{"compound": "Al2Au5Ca2", "space_group": "P4/mmm, No. 123", "system": "-0.5% (100) biaxial strain", "method": "SevenNet-l3i5 (machine-learned potential)", "volume per atom [Å³/atom]": 21.1}
{"compound": "FrSbO5H4", "space_group": "P-1, No. 2", "method": "r2SCAN", "volume per atom [Å³/atom]": 13.0}